According to r2SCAN+rVV10, TlInGeCl6 (No. 149) has a ΔE_f of -1.2 eV/atom.
According to r2SCAN+rVV10, Ni2PdSi2 (nickel palladium silicide) (No. 127) has a ΔE_f of -0.5 eV/atom.
At the r2SCAN level, the Ba-Pd-Ag-In compound Ba2PdAg3In4 (No. 115) shows a ΔE_f of -0.4 eV/atom.
According to r2SCAN, the Mg-Ni-Ag compound Mg6NiAg2 (No. 189) has a ΔE_f of -0.1 eV/atom.
According to LDA, Hf2FeN (hafnium iron nitride) (No. 194) has a ΔE_f of -1.0 eV/atom.
At the r2SCAN level, Y4PSe2S (No. 10) shows a ΔE_f of -2.1 eV/atom.
At the r2SCAN+U level, Rb2NaWF6 (rubidium sodium tungsten fluoride) (No. 225) shows a ΔE_f of -2.9 eV/atom.
According to SG4, Y5SbBi4 (No. 71) (remark: doubtful: it includes the strain energy of another functional's geometry) has a ΔE_f of -1.0 eV/atom.
At the r2SCAN level, the Nb-V-Mn compound NbVMn2 (No. 51) shows a ΔE_f of 0.0 eV/atom.
According to r2SCAN+rVV10, K2Na4Zn2O5 (potassium sodium zinc oxide) (No. 136) has a ΔE_f of -1.5 eV/atom.
According to SevenNet-l3i5+D3(BJ) (machine-learned potential), YZn3InO6 (yttrium zinc indium oxide) (No. 160) has a ΔE_f of -1.8 eV/atom.
At the r2SCAN level, the Ta-Zn compound TaZn2 (No. 227) (nonmagnetic calculation) shows a ΔE_f of -0.2 eV/atom.
At the PBEsol level, GeSiO4 (No. 17) shows a ΔE_f of -2.3 eV/atom.
According to PET-OMat-S (machine-learned potential), V3MnGa2C2 (P-3m1) (P-3m1 order with 17% unlike pairs) has a ΔE_f of -0.4 eV/atom.
According to r2SCAN, Ti5Si2Bi2 (Cmce) has a ΔE_f of -0.6 eV/atom.
According to r2SCAN+rVV10, Hf11N12 (R-3m) has a ΔE_f of -1.9 eV/atom.
According to r2SCAN+U, Cs4V2O7 (cesium vanadium oxide) (No. 12) has a ΔE_f of -2.4 eV/atom.
According to LDA, PbCd5Se6 (lead cadmium selenide) (No. 12) has a ΔE_f of -0.5 eV/atom.
At the r2SCAN level, Ti11CrGa6 (P-31m) shows a ΔE_f of -0.4 eV/atom.
At the r2SCAN level, Ni2InRhO6 (nickel indium rhodium oxide) (No. 146) shows a ΔE_f of -1.2 eV/atom.
At the r2SCAN+rVV10 level, Cs2HgSiTe4 (C2) shows a ΔE_f of -0.7 eV/atom.
At the r2SCAN level, ZrNiPdAl (P63mc) shows a ΔE_f of -0.7 eV/atom.
According to PBEsol, BaMgBiH (barium magnesium bismuth hydride) (No. 129) has a ΔE_f of -0.7 eV/atom.
At the r2SCAN+rVV10 level, C2H8AgN2O4Re (P-1) shows a ΔE_f of -0.7 eV/atom.
At the r2SCAN level, BaSrDyNbO6 (No. 2) shows a ΔE_f of -3.4 eV/atom.
According to r2SCAN, Y2CTe (No. 194) has a ΔE_f of -1.1 eV/atom.
At the PET-OMAD-S (machine-learned potential) level, the Ca-Zn-Ga-Al compound CaZnGa2Al (No. 119) shows a ΔE_f of -0.4 eV/atom.
According to r2SCAN+rVV10, Cs4TiS4 (P42/nmc) has a ΔE_f of -1.6 eV/atom.
At the LDA level, Ga4AlAs2P3 (Imm2) shows a ΔE_f of -0.4 eV/atom.
At the HSE06 level, the Hf-Ga-Al compound HfGaAl (No. 51) shows a ΔE_f of -0.4 eV/atom.
According to r2SCANh, CdGa18P18S (No. 146) (nonmagnetic calculation) has a ΔE_f of -0.5 eV/atom.
At the LDA level, Ca3Hg2As4 (calcium mercury arsenide) (No. 12) shows a ΔE_f of -0.9 eV/atom.